- ordered V3Te1.5Se0.5 (space group Amm2, No. 38): r²SCAN+D3(BJ) mean distance from Se to its 5 nearest neighbours 2.555 Å